Computed values

r2SCAN meta-GGA run on Nb2Ta2Hf [C2/m, monoclinic] finished: mean distance from the Hf site to its 14 nearest neighbours = 3.106 Å